Compound & Symmetry & Case & Method & Remark & Result \\
\hline
TiW & Fd-3m & - & HSE06 hybrid DFT & - & softest optical mode frequency at q = 0 (negative if unstable) 139.1 cm-1 \\
C$_{17}$H$_{15}$BrO & P2$_{1}$ & - & r²SCAN+rVV10 & - & avg. Bader vol. (C) 10.7 Å^3; avg. Bader vol. (H) 6.5 Å^3; avg. Bader vol. (O) 15.0 Å^3; avg. Bader vol. (Br) 39.0 Å^3 \\
Zr$_{2}$AgNi$_{3}$In$_{2}$ & P-4m2 & uniaxially strained by -3% along [001] & HSE06 hybrid DFT & doubtful & E$_{strained}$ − E$_{unstrained}$ 4.018 meV/atom \\
SrPtIn$_{2}$ & Cmcm & - & r2SCAN meta-GGA & without LO-TO splitting & highest phonon wavenumber at q = 0 (without LO–TO splitting) 155 cm-1 \\